InGaTeO6 [P312] by DFT-HSE06 => calculated E_g (direct) 2.15 eV, calculated density 6.95 g/cm3